Calculated properties

According to r2SCAN+D3(BJ), Zr2PS2 (R-3m) has a conventional cell volume (hexagonal axes) of 312.4 Å³, a number of formula units Z of 3 and a volume per atom of 20.82 Å³.
At the PET-OMat-S (machine-learned potential) level, PdTa₆V₂ (Immm) shows a conventional cell volume of 304.3 Å³, a number of formula units Z of 2 and a volume per atom of 16.90 Å³.
According to DFT (PBEsol), NiPtSi₂Ti₂ (R3m) has a conventional cell volume (hexagonal axes, 18 atoms) of 275.9 Å³ and a volume per atom of 15.33 Å³.
According to PET-MAD-S 1.6 (machine-learned potential), CMoN₂Nb₂ (Amm2) has a conventional cell volume (Z = 2) of 129.9 Å³ and a volume per atom of 10.82 Å³.
According to DFT (PBEsol), FeGe₂O₆Zn (R3) has a conventional cell volume (hexagonal axes, 30 atoms) of 301.3 Å³.
According to r2SCAN meta-GGA, InNbO₁₂P₂S (Cc) has a conventional cell volume of 999.6 Å³ and a number of atoms in the cell of 68.
According to DFT (PBEsol), Co₂Ir (P3̄m1) has a conventional cell volume (Z = 2) of 71.54 Å³ and a volume per atom of 11.92 Å³.
According to DFT (PBEsol), Sb₂SiV₄ (I4/mcm) has a conventional cell volume of 439.0 Å³ and a number of formula units Z of 4.
According to DFT (PBE), BiGaN₂ (P3m1) has a conventional cell volume (Z = 1) of 65.87 Å³.
At the HSEsol level, Cd₃₁S₈Se₂₄Sn (Cm) shows a conventional cell volume of 3491 Å³, a number of atoms in the cell of 128 and a volume per atom of 27.27 Å³.
At the r2SCAN meta-GGA level, cubic Laves phase HfW₂ shows a conventional cell volume (Z = 8) of 436.5 Å³.
According to r2SCAN+rVV10, Ca₂MnO₃ (P3̄m1) has a conventional cell volume of 75.54 Å³, a number of atoms in the cell of 6 and a volume per atom of 12.59 Å³.
At the DFT (PBEsol) level, Ca₂HfO₄ (I4/mmm) shows a conventional cell volume (14 atoms) of 195.2 Å³ and a volume per atom of 13.94 Å³.
According to DFT (PBEsol), AgScSnZn (Pmmm) has a conventional cell volume (Z = 1) of 74.40 Å³.
According to r2SCAN meta-GGA, AlB₂GaSb₄ (Cm) has a conventional cell volume of 371.3 Å³, a number of formula units Z of 2 and a volume per atom of 23.21 Å³.
At the r2SCAN meta-GGA level, AlHf₄Si (I422) shows a conventional cell volume of 232.2 Å³ and a number of atoms in the cell of 12.
At the r2SCAN+rVV10 level, alpha-INZr (Pmmn) shows a conventional cell volume of 146.0 Å³ and a number of atoms in the cell of 6.
According to r2SCAN meta-GGA, NPdSr (P4/mmm) has a conventional cell volume of 56.76 Å³ and a number of formula units Z of 1.
At the r2SCAN meta-GGA level, NO₁₃P₃Zr₂ (Cc) shows a conventional cell volume (Z = 4) of 1065 Å³ and a volume per atom of 14.01 Å³.
According to r2SCANh, Mg16Zn16TeS31 (Imm2) has a conventional cell volume (Z = 2) of 2730 Å³.
According to optB88-vdW, S₂Sc₂Se (R3̄m) has a conventional cell volume (hexagonal axes, Z = 3) of 335.6 Å³.
According to r2SCAN+rVV10, CuIr₂Zn₅ (I4/mmm) has a conventional cell volume of 210.1 Å³, a number of atoms in the cell of 16 and a volume per atom of 13.13 Å³.
At the r2SCAN+rVV10 level, Cl₂Sn (P3̄m1) shows a conventional cell volume of 88.37 Å³ and a number of formula units Z of 1.
At the HSE06 hybrid DFT level, As₄CaGa₄La₂O₂ (P3̄m1) shows a conventional cell volume of 283.0 Å³, a number of atoms in the cell of 13 and a volume per atom of 21.77 Å³.
According to WC, O₆Sr₂TiZr (Amm2) has a conventional cell volume of 259.7 Å³ and a number of atoms in the cell of 20.
According to DFT (PBEsol), rhombohedral Lu6MoO12 (R-3) has a conventional cell volume (hexagonal axes) of 720.5 Å³ and a number of atoms in the cell of 57.
At the r2SCAN meta-GGA level, La₆O₁₂Zr (R3̄) shows a conventional cell volume (hexagonal axes, 57 atoms) of 932.5 Å³ and a volume per atom of 16.36 Å³.
According to SevenNet-l3i5 (machine-learned potential), Cd₃SSn₂Te₄ (C2/m) has a conventional cell volume of 582.4 Å³, a number of formula units Z of 2 and a volume per atom of 29.12 Å³.
At the DFT (PBE) level, GeNi₂PtTi₂ (Pmn2₁) shows a conventional cell volume (Z = 2) of 175.3 Å³ and a volume per atom of 14.61 Å³.
At the DFT (PBE) level, P₂Pd (C2/c) shows a conventional cell volume (Z = 4) of 205.2 Å³.
At the r2SCAN+rVV10 level, Bi4SnTe7 (P3m1) shows a conventional cell volume of 414.6 Å³ and a number of formula units Z of 1.
At the r2SCAN+rVV10 level, BeN₂Sn₂ (P2₁2₁2₁) shows a conventional cell volume of 924.0 Å³ and a number of atoms in the cell of 60.